r²SCAN gives PdCuAgAu intermetallic (space group P4mm) a palladium electric field gradient (V_zz) of 2.41 ×10²¹ V/m², a (V_xx − V_yy)/V_zz at the Pd site of 0.00, a modulus of the palladium nuclear quadrupole coupling e²Qq/h of 38.4 MHz, a highest NQR transition frequency for Pd of 11.5 MHz, a copper electric field gradient (V_zz) of -0.32 ×10²¹ V/m² and a (V_xx − V_yy)/V_zz at the Cu site of 0.00.

r²SCAN gives Mg2MoRu intermetallic (space group P4mm) a molybdenum electric field gradient (V_zz) of 6.70 ×10²¹ V/m², a (V_xx − V_yy)/V_zz at the Mo site of 0.00, a modulus of the molybdenum nuclear quadrupole coupling e²Qq/h of 3.57 MHz, a highest NQR transition frequency for Mo of 1.07 MHz, a ruthenium electric field gradient (V_zz) of -3.71 ×10²¹ V/m² and a (V_xx − V_yy)/V_zz at the Ru site of 0.00.

r²SCAN predicts that the calcium yttrium oxide CaY2O4 (space group Pnma) has a calcium electric field gradient (V_zz) of 1.67 ×10²¹ V/m², a (V_xx − V_yy)/V_zz at the Ca site of 0.06, a modulus of the calcium nuclear quadrupole coupling e²Qq/h of 1.64 MHz and a highest NQR transition frequency for Ca of 0.352 MHz.

r²SCAN predicts that Ho3TaO7 (space group C2221) has a tantalum electric field gradient (V_zz) of 30.2 ×10²¹ V/m², a (V_xx − V_yy)/V_zz at the Ta site of 0.02, a modulus of the tantalum nuclear quadrupole coupling e²Qq/h of 2316 MHz and a highest NQR transition frequency for Ta of 496 MHz.

r²SCAN+U gives scheelite-type YCrO4 an oxygen electric field gradient (V_zz) of 5.22 ×10²¹ V/m², a (V_xx − V_yy)/V_zz at the O site of 0.68, a modulus of the oxygen nuclear quadrupole coupling e²Qq/h of 3.23 MHz and a highest NQR transition frequency for O of 0.902 MHz.

r²SCAN gives the calcium rhodium gallium phosphide CaRh2GaP (space group I4mm) a gallium electric field gradient (V_zz) of 1.72 ×10²¹ V/m², a (V_xx − V_yy)/V_zz at the Ga site of 0.00, a modulus of the gallium nuclear quadrupole coupling e²Qq/h of 7.11 MHz, a highest NQR transition frequency for Ga of 3.56 MHz, a phosphorus electric field gradient (V_zz) of 1.68 ×10²¹ V/m² and a (V_xx − V_yy)/V_zz at the P site of 0.00.

r²SCAN gives EuCu4Al8 (space group I4/mmm) a europium electric field gradient (V_zz) of 1.77 ×10²¹ V/m², a (V_xx − V_yy)/V_zz at the Eu site of 0.00, a modulus of the europium nuclear quadrupole coupling e²Qq/h of 38.6 MHz, a highest NQR transition frequency for Eu of 11.6 MHz, a copper electric field gradient (V_zz) of -2.31 ×10²¹ V/m² and a (V_xx − V_yy)/V_zz at the Cu site of 0.75.

r²SCAN gives La2MgAl intermetallic (space group P4/mmm) a lanthanum electric field gradient (V_zz) of -1.73 ×10²¹ V/m², a (V_xx − V_yy)/V_zz at the La site of 0.00, a modulus of the lanthanum nuclear quadrupole coupling e²Qq/h of 8.62 MHz, a highest NQR transition frequency for La of 1.85 MHz, a magnesium electric field gradient (V_zz) of 0.62 ×10²¹ V/m² and a (V_xx − V_yy)/V_zz at the Mg site of 0.00.

r²SCAN+U predicts that Sr3Fe2GeO9 (space group P-3m1) has an iron electric field gradient (V_zz) of 0.07 ×10²¹ V/m², a (V_xx − V_yy)/V_zz at the Fe site of 0.00, a germanium electric field gradient (V_zz) of 0.11 ×10²¹ V/m², a (V_xx − V_yy)/V_zz at the Ge site of 0.00, a modulus of the germanium nuclear quadrupole coupling e²Qq/h of 0.508 MHz and a highest NQR transition frequency for Ge of 0.085 MHz.

r²SCAN+rVV10 gives Sn4SbSe7 (space group Cm) an antimony electric field gradient (V_zz) of -6.57 ×10²¹ V/m², a (V_xx − V_yy)/V_zz at the Sb site of 0.18, a modulus of the antimony nuclear quadrupole coupling e²Qq/h of 86.2 MHz and a highest NQR transition frequency for Sb of 25.7 MHz.

r²SCAN predicts that the strontium calcium germanide SrCaGe4 (space group F-43m) has a strontium electric field gradient (V_zz) of 0.00 ×10²¹ V/m², a calcium electric field gradient (V_zz) of 0.00 ×10²¹ V/m², a germanium electric field gradient (V_zz) of 5.63 ×10²¹ V/m², a (V_xx − V_yy)/V_zz at the Ge site of 0.00, a modulus of the germanium nuclear quadrupole coupling e²Qq/h of 26.7 MHz and a highest NQR transition frequency for Ge of 4.45 MHz.

r²SCAN gives the yttrium nickel hafnium nitride YNiHf2N4 (space group Cmcm) a hafnium electric field gradient (V_zz) of 4.37 ×10²¹ V/m², a (V_xx − V_yy)/V_zz at the Hf site of 0.25, a modulus of the hafnium nuclear quadrupole coupling e²Qq/h of 356 MHz and a highest NQR transition frequency for Hf of 75.9 MHz.

r²SCAN predicts that the magnesium indium antimonide Mg6In5Sb (space group P2/m) has an antimony electric field gradient (V_zz) of -7.39 ×10²¹ V/m², a (V_xx − V_yy)/V_zz at the Sb site of 0.82, a modulus of the antimony nuclear quadrupole coupling e²Qq/h of 97.1 MHz and a highest NQR transition frequency for Sb of 26.4 MHz.

r²SCAN+rVV10 gives La2GaBi (space group Cmcm) a gallium electric field gradient (V_zz) of -6.69 ×10²¹ V/m², a (V_xx − V_yy)/V_zz at the Ga site of 0.40, a modulus of the gallium nuclear quadrupole coupling e²Qq/h of 27.7 MHz, a highest NQR transition frequency for Ga of 14.2 MHz, a bismuth electric field gradient (V_zz) of -0.18 ×10²¹ V/m² and a (V_xx − V_yy)/V_zz at the Bi site of 0.61.

r²SCAN predicts that Mg2Pt4In3 intermetallic (space group Cmce) has a magnesium electric field gradient (V_zz) of -2.24 ×10²¹ V/m², a (V_xx − V_yy)/V_zz at the Mg site of 0.98, a modulus of the magnesium nuclear quadrupole coupling e²Qq/h of 10.8 MHz and a highest NQR transition frequency for Mg of 2.86 MHz.

r²SCAN+rVV10 predicts that RbScIn2Br6 (space group R-3) has a bromine electric field gradient (V_zz) of -9.13 ×10²¹ V/m², a (V_xx − V_yy)/V_zz at the Br site of 0.91, a modulus of the bromine nuclear quadrupole coupling e²Qq/h of 68.2 MHz and a highest NQR transition frequency for Br of 38.5 MHz.

r²SCAN predicts that NaIrIn3 intermetallic (space group Cmmm) has a sodium electric field gradient (V_zz) of -0.72 ×10²¹ V/m², a (V_xx − V_yy)/V_zz at the Na site of 0.70, a modulus of the sodium nuclear quadrupole coupling e²Qq/h of 1.80 MHz and a highest NQR transition frequency for Na of 0.970 MHz.

r²SCAN gives GdCuSnSe3 (space group Cmcm) a gadolinium electric field gradient (V_zz) of -2.44 ×10²¹ V/m², a (V_xx − V_yy)/V_zz at the Gd site of 0.75, a modulus of the gadolinium nuclear quadrupole coupling e²Qq/h of 74.8 MHz, a highest NQR transition frequency for Gd of 40.8 MHz, a copper electric field gradient (V_zz) of 0.94 ×10²¹ V/m² and a (V_xx − V_yy)/V_zz at the Cu site of 0.10.

r²SCAN predicts that the cesium magnesium hydride Cs2Mg3H8 (space group C2/m) has a cesium electric field gradient (V_zz) of -14.3 ×10²¹ V/m², a (V_xx − V_yy)/V_zz at the Cs site of 0.45, a modulus of the cesium nuclear quadrupole coupling e²Qq/h of 1.18 MHz and a highest NQR transition frequency for Cs of 0.248 MHz.

r²SCAN predicts that CaPdAl9 intermetallic (space group P6_3/mmc) has a calcium electric field gradient (V_zz) of -0.91 ×10²¹ V/m², a (V_xx − V_yy)/V_zz at the Ca site of 0.00, a modulus of the calcium nuclear quadrupole coupling e²Qq/h of 0.895 MHz, a highest NQR transition frequency for Ca of 0.192 MHz, a palladium electric field gradient (V_zz) of -1.79 ×10²¹ V/m² and a (V_xx − V_yy)/V_zz at the Pd site of 0.00.

r²SCAN gives CoRh5 intermetallic (space group P2/m) a cobalt electric field gradient (V_zz) of -3.46 ×10²¹ V/m², a (V_xx − V_yy)/V_zz at the Co site of 0.39, a modulus of the cobalt nuclear quadrupole coupling e²Qq/h of 35.2 MHz and a highest NQR transition frequency for Co of 7.42 MHz.

r²SCAN predicts that HfTa5Nb6 intermetallic (space group Immm) has a hafnium electric field gradient (V_zz) of -2.55 ×10²¹ V/m², a (V_xx − V_yy)/V_zz at the Hf site of 0.25, a modulus of the hafnium nuclear quadrupole coupling e²Qq/h of 208 MHz and a highest NQR transition frequency for Hf of 44.2 MHz.

r²SCAN+U gives the potassium copper indium fluoride KCu2InF8 (space group I422) a potassium electric field gradient (V_zz) of 2.92 ×10²¹ V/m², a (V_xx − V_yy)/V_zz at the K site of 0.00, a modulus of the potassium nuclear quadrupole coupling e²Qq/h of 4.26 MHz, a highest NQR transition frequency for K of 2.13 MHz, a copper electric field gradient (V_zz) of -17.0 ×10²¹ V/m² and a (V_xx − V_yy)/V_zz at the Cu site of 0.07.

r²SCAN+rVV10 predicts that the calcium indium bromide CaInBr3 (space group Cmcm) has a calcium electric field gradient (V_zz) of 0.58 ×10²¹ V/m², a (V_xx − V_yy)/V_zz at the Ca site of 0.92, a modulus of the calcium nuclear quadrupole coupling e²Qq/h of 0.572 MHz, a highest NQR transition frequency for Ca of 0.111 MHz, an indium electric field gradient (V_zz) of 1.57 ×10²¹ V/m² and a (V_xx − V_yy)/V_zz at the In site of 1.